DFT results

We ran DFT (r2SCAN) on the (211) facet of A15 Zr3Sn (Pm-3n) (outermost layer Zr, subsurface ZrSn) and found that its tensile surface stress averaged over directions is 1.8 N/m.
We ran DFT (r2SCAN) on the (10-12) facet of hexagonal TmCuSi (P63/mmc) (outermost layer CuSi, subsurface 2 Tm) and found that its tensile surface stress averaged over directions is 1.5 N/m.
We ran DFT (r2SCAN) on the (101) facet of tetragonal MgPt7Ge2 (I4/mmm) (outermost layer a half-occupied layer of Mg, subsurface Pt) and found that its tensile surface stress averaged over directions is 1.2 N/m.
We ran r2SCAN+rVV10 on the (10-1) facet of monoclinic Ba5CaTe6 (C2/m) (outermost layer Te, subsurface Ba5CaTe4) and found that its tensile surface stress averaged over directions is 0.5 N/m.
When the (010) surface of CsSnSe3 (P-1) (ending in Cs over Se) is calculated with r2SCAN+rVV10, the tensile surface stress averaged over directions is 0.1 N/m.
We ran DFT (r2SCAN) on the (10-11) facet of rhombohedral Rb2Pb(SeO4)2 (R-3m) (outermost layer a half-occupied layer of Pb, subsurface Rb) and found that its tensile surface stress averaged over directions is 0.0 N/m.
We ran DFT (r2SCAN) on the (0001) surface of NbP (P-6m2) (ending in half a plane of P over Nb) and found that its tensile surface stress averaged over directions is 2.3 N/m.
We ran DFT (r2SCAN) on the (101) facet of tetragonal BaYMn2O5 (P4/mmm) (outermost layer a half-occupied layer of Ba, subsurface O) and found that its tensile surface stress averaged over directions is 2.5 N/m.
When the (10-11) surface of LaZnSbS (R-3m) (ending in Zn over Sb and S) is calculated with r2SCAN+rVV10, the tensile surface stress averaged over directions is 1.3 N/m.
We ran DFT (r2SCAN) on the (110) facet of cubic LuNi4Au (F-43m) (outermost layer a half-occupied layer of Ni, subsurface LuNi2Au) and found that its tensile surface stress averaged over directions is 1.6 N/m.
When the (100) facet of c-boron phosphide (outermost layer a half-occupied layer of P, subsurface B) is calculated with DFT (r2SCAN), the tensile surface stress averaged over directions is 1.1 N/m.
When the (001) facet of monoclinic Zr8C2N3 (C2/m) (outermost layer a half-occupied layer of N, subsurface Zr) is calculated with DFT (r2SCAN), the tensile surface stress averaged over directions is -1.0 N/m.
When the (401) facet of monoclinic V12O29 (C2/m) (outermost layer O (out of VO), subsurface O, V (out of VO) and O) is calculated with DFT (r2SCAN), the tensile surface stress averaged over directions is -0.2 N/m.
We ran DFT (r2SCAN) on the (112) surface of MgZnS2 (P-4m2) (ending in MgZnS2 over MgZnS2) and found that its tensile surface stress averaged over directions is 0.1 N/m.
When the (31-2) facet of monoclinic Sr3La2N4 (C2/m) (outermost layer La, subsurface Sr3N4) is calculated with DFT (r2SCAN), the tensile surface stress averaged over directions is 1.8 N/m.
When the (100) facet of tetragonal CoPdP (P4/nmm) (outermost layer CoPdP, subsurface CoPdP) is calculated with DFT (r2SCAN), the tensile surface stress averaged over directions is 1.6 N/m.